Calculated properties

r2SCAN meta-GGA predicts that Hf₂Pt₉Ga intermetallic (P4/mmm) (remark: metallic, and in good metals electrons carry most of the heat) has a ratio of bulk modulus to shear modulus of 2.56, a longitudinal wave speed cL of 4.39 km s⁻¹, a sound velocity vT (shear mode) of 2.23 km s⁻¹, an average acoustic velocity of 2.50 km s⁻¹, a ΘD of 297 K and a minimum lattice contribution to the thermal conductivity of 0.78 W m-1 K-1.